DFT results

With HSE06 hybrid DFT, we obtain for hexagonal MoZr3Hf2N6 (space group P-62m) a volume of the conventional unit cell (12 atoms) of 136.8 Å³ and a volume per atom of 11.40 Å³.
With bond-order (force field), we obtain for cubic Cd4TeSe3 (space group P-43m) a volume of the conventional unit cell of 232.7 Å³ and a number of formula units Z of 1.
With HSE12, we obtain for triclinic InAlGa4N2As4 (space group P1) a volume of the conventional unit cell of 227.3 Å³ and a number of formula units Z of 1.
With r2SCAN+rVV10, we obtain for hexagonal Zn3Au2Y (space group P6/mmm) a volume of the conventional unit cell of 105.9 Å³ and a number of formula units Z of 1.